Calculated properties

When Ni2CrAl3O8 (R-3m) is calculated with rigid-ion Morse (force field), the cell volume (hexagonal axes) is 405.2 Å³, the number of formula units Z is 3 and the volume per atom is 9.648 Å³.
When Y3Fe2Hg intermetallic (P4/mmm) is calculated with HISS (remark: not the ground state; doubtful), the cell volume is 144.3 Å³ and the number of formula units Z is 1.
We ran r²SCAN+rVV10 on Ga1 In1 S1 Se1 (P3m1) and found that its cell volume is 101.4 Å³, its number of atoms in the cell is 4 and its volume per atom is 25.34 Å³.
When the indium gallium antimonide InGa2Sb3 (Imm2) is calculated with AM05, the cell volume is 368.9 Å³, the number of formula units Z is 2 and the volume per atom is 30.74 Å³.
We ran MACE-MPA-0 (machine-learned potential) on Ru2Ni3 intermetallic (C2/m) and found that its cell volume is 122.9 Å³ and its number of atoms in the cell is 10.
We ran DFT (PBEsol) on orthorhombic perovskite calcium manganese oxide (remark: not the ground state) and found that its cell volume is 203.9 Å³ and its number of atoms in the cell is 20.
When dipotassium trithionate (Pnma) is calculated with r2SCAN meta-GGA, the cell volume is 768.7 Å³, the number of formula units Z is 4 and the volume per atom is 17.47 Å³.
When Hf2CSb (R-3m) is calculated with MS1, the cell volume (hexagonal axes) is 207.6 Å³ and the number of atoms in the cell is 12.
We ran PET-OMAD-S (machine-learned potential) on As1 B1 In1 P1 (Pmm2) and found that its cell volume is 74.49 Å³ and its number of atoms in the cell is 4.
When the gallium aluminum antimonide Ga3Al2Sb5 (I-4m2) is calculated with DFT (PBE), the cell volume is 602.2 Å³, the number of formula units Z is 2 and the volume per atom is 30.11 Å³.
We ran PET-OMAD-S (machine-learned potential) on the magnesium lead sulfide MgPb3S4 (R-3m) and found that its cell volume (hexagonal axes) is 565.3 Å³ and its number of formula units Z is 3.
When MoRu intermetallic (Pmmn) is calculated with DFT (PBEsol), the cell volume is 57.51 Å³ and the number of atoms in the cell is 4.